Simulation summary

## Sr2Y [R-3m, rhombohedral]
r2SCAN results
cell volume V (hexagonal axes, 9 atoms): 413.6 Å³